Computed values

## Mn-cordierite (Al$_{4}$Mn$_{2}$O$_{18}$Si$_{5}$)
r2SCAN+U results
Néel temperature: 1.5 K
magnetic transition temperature (MFA): 3.7 K
Curie–Weiss temperature: -2.8 K
energy width of the spin-wave spectrum: 0.43 meV
fastest spin-wave speed: 0.24 km/s
slowest spin-wave velocity v$_{sw}$: 0.06 km/s

## KMnP [P4/nmm]
r2SCAN results
Néel temperature: 350 K
magnetic transition temperature (MFA): 1200 K
Curie–Weiss temperature: -2350 K
energy width of the spin-wave spectrum: 139 meV
slowest spin-wave velocity v$_{sw}$: 7.9 km/s

## Mg$_{2}$Na$_{3}$O$_{6}$Rh [C2/m]
r2SCAN results
Néel temperature: 115 K
magnetic transition temperature (MFA): 179 K
Curie–Weiss temperature: 152 K
energy width of the spin-wave spectrum: 86 meV
fastest spin-wave speed: 8.4 km/s
slowest spin-wave velocity v$_{sw}$: 2.7 km/s

## PdCr2O6 [Pnnm]
r2SCAN+U results
Néel temperature: 102 K
magnetic transition temperature (MFA): 170 K
Curie–Weiss temperature: 138 K
energy width of the spin-wave spectrum: 86 meV
fastest spin-wave speed: 5.4 km/s
slowest spin-wave velocity v$_{sw}$: 1.7 km/s

## BaCu$_{4}$O$_{17}$P$_{4}$V [P42$_{1}$2]
r2SCAN+U results
Néel temperature: 10 K
magnetic transition temperature (MFA): 32 K
Curie–Weiss temperature: -43 K

## Ag$_{2}$F$_{8}$FeSr [P2/m]
r2SCAN+U results
Néel temperature: 15 K
magnetic transition temperature (MFA): 263 K
Curie–Weiss temperature: -1.9 K
energy width of the spin-wave spectrum: 557 meV

## F$_{9}$K$_{3}$Mn$_{2}$Zn [P$\bar{3}$m1]
r2SCAN+U results
Néel temperature: 36 K
magnetic transition temperature (MFA): 68 K
Curie–Weiss temperature: -78 K
energy width of the spin-wave spectrum: 6.8 meV
fastest spin-wave speed: 2.5 km/s
slowest spin-wave velocity v$_{sw}$: 1.8 km/s

## Cu2MgO3 [Pmmn]
r2SCAN results
Néel temperature: 184 K
magnetic transition temperature (MFA): 407 K
Curie–Weiss temperature: -214 K
energy width of the spin-wave spectrum: 344 meV
fastest spin-wave speed: 150 km/s
experiment: Néel temperature 95 K

## Br$_{5}$FRb$_{2}$Tc [I4mm]
r2SCAN+rVV10 results
Néel temperature: 9.9 K
magnetic transition temperature (MFA): 24 K
Curie–Weiss temperature: -46 K
energy width of the spin-wave spectrum: 6.1 meV
fastest spin-wave speed: 4.8 km/s

## BaFe2(P2O7)2 [P-1]
r2SCAN+U results
Néel temperature: 24 K
magnetic transition temperature (MFA): 41 K
Curie–Weiss temperature: -53 K
energy width of the spin-wave spectrum: 4.7 meV
fastest spin-wave speed: 2.9 km/s
slowest spin-wave velocity v$_{sw}$: 0.75 km/s

## RbCrSnS4 [Pm]
r2SCAN+rVV10 results
Néel temperature: 80 K
magnetic transition temperature (MFA): 188 K
Curie–Weiss temperature: 21 K
energy width of the spin-wave spectrum: 54 meV
fastest spin-wave speed: 14 km/s

## FeIn$_{2}$O$_{7}$Sb [Imma]
r2SCAN results
Néel temperature: 110 K
slowest spin-wave velocity v$_{sw}$: 5.6 km/s

## Cl$_{2}$FInMn [P4/mmm]
r2SCAN+U results
Néel temperature: 90 K
magnetic transition temperature (MFA): 131 K
Curie–Weiss temperature: -150 K
energy width of the spin-wave spectrum: 14 meV
fastest spin-wave speed: 6.7 km/s
slowest spin-wave velocity v$_{sw}$: 3.8 km/s

## Cl$_{8}$Hg$_{2}$MnTl [P$\bar{1}$]
r2SCAN+U+rVV10 results
Néel temperature: 2.3 K
magnetic transition temperature (MFA): 3.5 K
Curie–Weiss temperature: -4.2 K
energy width of the spin-wave spectrum: 0.50 meV
fastest spin-wave speed: 0.45 km/s
slowest spin-wave velocity v$_{sw}$: 0.10 km/s

## Se$_{9}$V$_{2}$ [C2/c]
r2SCAN results
Néel temperature: 36 K
magnetic transition temperature (MFA): 523 K
Curie–Weiss temperature: -490 K
fastest spin-wave speed: 64 km/s

## Cl$_{6}$CsMoTl [P312]
r2SCAN+U+rVV10 results
Néel temperature: 17 K
magnetic transition temperature (MFA): 26 K
Curie–Weiss temperature: 23 K
energy width of the spin-wave spectrum: 9.9 meV
fastest spin-wave speed: 1.2 km/s
slowest spin-wave velocity v$_{sw}$: 0.35 km/s